DFT results

## monoclinic LaS₄Tl₂Y (P2/m)
r2SCAN+rVV10 results
cell volume per atom: 27.3 Å^3/atom

## tetragonal MgO₄V₂ (I4₁/a), Mg 2p3/2 XPS peak
r2SCAN+U results
binding energy below the valence band edge: 50.71 eV

## 2D heterostructure MgAl₂S₄/antimonene
r2SCAN+rVV10 results
interlayer binding energy per unit area: 10.80 meV Å⁻²
vdW gap width: 3.772 angstrom
interface dipole potential step: -0.132 eV

## Pb5Zr4TiO15 (Cm)
r2SCAN meta-GGA results
remark: signs depend on the cell's orientation
r62 Pockels coefficient: 2.05 pm/V
r13 Pockels coefficient: 1.55 pm/V
r21 Pockels coefficient: 1.01 pm/V
r51 Pockels coefficient: 0.67 pm/V